With r²SCAN+rVV10, we obtain for Ba2SeS (space group I4_1/amd) a hull distance of 7 meV atom⁻¹, a cohesive energy of 4.97 eV/atom and a mass density of 4.66 g/cm3. Calculations on RbTlAgI3 (space group P2_1/m) with r²SCAN+rVV10 yield a hull distance of 48 meV atom⁻¹, a cohesive energy of 2.66 eV/atom, a mass density of 5.10 g/cm3 and a SOC-corrected formation energy of -0.834 eV/atom. Calculations on SrCrU2N5 (space group Immm) with DFT-r2SCAN yield a hull distance of 28 meV atom⁻¹, a cohesive energy of 5.86 eV/atom, a mass density of 9.42 g/cm3 and a SOC-corrected formation energy of -1.429 eV/atom. Calculations on Na2PtIr2Se6 (space group C2/m) with DFT-r2SCAN yield a hull distance of 14 meV atom⁻¹, a cohesive energy of 4.05 eV/atom, a mass density of 7.37 g/cm3 and a SOC-corrected formation energy of -0.656 eV/atom. With r²SCAN+rVV10, we obtain for C11H13N3O9Zn (space group P-1) a hull distance of 154 meV atom⁻¹, a cohesive energy of 4.87 eV/atom and a mass density of 1.89 g/cm3. Calculations on Sr2Mn(BO3)2 (space group C2/m) with r²SCAN+U yield a hull distance of 0.0 meV atom⁻¹ and a mass density of 4.44 g/cm3. With DFT-r2SCAN, we obtain for RbUO2(NO3)3 (space group R-3c) a hull distance of 0.0 meV atom⁻¹, a cohesive energy of 4.53 eV/atom, a mass density of 3.72 g/cm3 and a SOC-corrected formation energy of -1.291 eV/atom. Calculations on NaCaAlF6 (space group P321) with DFT-r2SCAN yield a hull distance of 0.0 meV atom⁻¹, a cohesive energy of 5.16 eV/atom and a mass density of 2.92 g/cm3. Calculations on Rb2ThF7 (space group C2/c) with DFT-r2SCAN yield a hull distance of 26 meV atom⁻¹, a cohesive energy of 4.83 eV/atom, a mass density of 5.30 g/cm3 and a SOC-corrected formation energy of -3.470 eV/atom. Calculations on K2AgH3 (space group Cmce) with DFT-r2SCAN yield a hull distance of 0.0 meV atom⁻¹, a cohesive energy of 2.14 eV/atom and a mass density of 2.82 g/cm3. With DFT-r2SCAN, we obtain for Sr4Ta2O9 (space group P21/c) a hull distance of 0.0 meV atom⁻¹, a cohesive energy of 6.52 eV/atom, a mass density of 6.61 g/cm3 and a SOC-corrected formation energy of -3.274 eV/atom. With DFT-r2SCAN, we obtain for LiAsSeS (space group Pm) a hull distance of 0.0 meV atom⁻¹, a cohesive energy of 3.16 eV/atom and a mass density of 3.84 g/cm3. With r²SCAN+rVV10, we obtain for NaCaBrCl2 (space group P21/m) a hull distance of 85 meV atom⁻¹, a cohesive energy of 3.81 eV/atom and a mass density of 2.49 g/cm3. With r²SCAN+rVV10, we obtain for As2Te2S (space group P-1) a hull distance of 59 meV atom⁻¹, a cohesive energy of 2.85 eV/atom, a mass density of 4.91 g/cm3 and a SOC-corrected formation energy of -0.009 eV/atom. Calculations on NiTi2O5 (space group C2/c) with r²SCAN+U yield a hull distance of 18 meV atom⁻¹ and a mass density of 4.65 g/cm3. Calculations on TaNb3(PO4)6 (space group R3) with DFT-r2SCAN yield a hull distance of 0.0 meV atom⁻¹, a cohesive energy of 6.02 eV/atom, a mass density of 3.49 g/cm3 and a SOC-corrected formation energy of -2.618 eV/atom. With r²SCAN+rVV10, we obtain for TlHg5Cl11 (space group C2/m) a hull distance of 0.0 meV atom⁻¹, a cohesive energy of 2.10 eV/atom, a mass density of 5.85 g/cm3 and a SOC-corrected formation energy of -0.884 eV/atom. With r²SCAN+rVV10, we obtain for AlIrCl6 (space group C2) a hull distance of 0.0 meV atom⁻¹, a cohesive energy of 3.72 eV/atom, a mass density of 4.07 g/cm3 and a SOC-corrected formation energy of -1.325 eV/atom. Calculations on C11H12N2O3S (space group P-1) with r²SCAN+rVV10 yield a hull distance of 168 meV atom⁻¹, a cohesive energy of 4.90 eV/atom and a mass density of 1.54 g/cm3. Calculations on C28H46Ni (space group P-1) with r²SCAN+rVV10 yield a hull distance of 85 meV atom⁻¹, a cohesive energy of 4.49 eV/atom and a mass density of 1.24 g/cm3. With DFT-r2SCAN, we obtain for YTiIrO6 (space group C2/c) a hull distance of 64 meV atom⁻¹, a cohesive energy of 6.15 eV/atom, a mass density of 6.39 g/cm3 and a SOC-corrected formation energy of -2.501 eV/atom. With r²SCAN+rVV10, we obtain for C22H36F8I2N2O2 (space group P-1) a hull distance of 262 meV atom⁻¹, a cohesive energy of 4.24 eV/atom, a mass density of 1.86 g/cm3 and a SOC-corrected formation energy of -0.368 eV/atom. With r²SCAN+rVV10, we obtain for PbSiH2F8 (space group C2/m) a hull distance of 71 meV atom⁻¹, a cohesive energy of 4.26 eV/atom, a mass density of 4.67 g/cm3 and a SOC-corrected formation energy of -2.589 eV/atom. Calculations on Tl3Ce2BiSe6 (space group C2/m) with r²SCAN+rVV10 yield a hull distance of 3 meV atom⁻¹, a cohesive energy of 4.09 eV/atom, a mass density of 7.15 g/cm3 and a SOC-corrected formation energy of -1.154 eV/atom.